First-principles data

Compound  Space group  System  Theory  Remark  Result
CrMoSe4  P-6m2  -  r2SCAN+rVV10  metallic, and in good metals electrons carry most of the heat  bulk over shear modulus 1.60; longitudinal sound speed 3.59 km/s; transverse sound speed 2.10 km/s; mean sound speed 2.33 km/s; Debye temperature 253 K; minimum lattice thermal conductivity 0.58 W/(m K)
PrPdPb  P-62m, No. 189  -  r2SCAN  -  formation energy -0.81 eV per atom
Y<sub>6</sub>O<sub>5</sub>F<sub>8</sub>  P2<sub>1</sub>/c, No. 14  -  r2SCAN  -  mean Bader charge (Y) 2.31 e; mean Bader charge (O) -1.43 e; mean Bader charge (F) -0.84 e
Mg2CdZnTe4  P-4m2  at 6 GPa  HSE06  -  theoretical smallest direct gap 2.813 eV
Nd<sub>3</sub>GaO<sub>6</sub>  Cmc2<sub>1</sub>, No. 36  absolute temperature 300 K  r2SCAN  -  median free path (heat carriers) 65 nm; median speed (heat carriers) 2.7 km/s; median lifetime (heat carriers) 17 ps
WTe2  R3m  -  r2SCAN  signs depend on the cell's orientation  second-harmonic coefficient (d33) -29.7 pm/V; second-harmonic coefficient (d22) -28.1 pm/V; second-harmonic coefficient (d31) -5.59 pm/V
RbAm<sub>2</sub>F<sub>8</sub>  C2/m, No. 12  -  r2SCAN  -  largest spin moment within a sphere 5.02 μB
yttrium francisite (YCu<sub>3</sub>O<sub>2</sub>(SeO<sub>3</sub>)<sub>2</sub>Cl)  -  -  r2SCAN  -  rms displacement along one axis at 0 K (Y) 0.037 Å; rms displacement along one axis at 0 K (Cu) 0.045 Å; rms displacement along one axis at 0 K (Se) 0.038 Å; rms displacement along one axis at 0 K (Cl) 0.081 Å; rms displacement along one axis at 0 K (O) 0.060 Å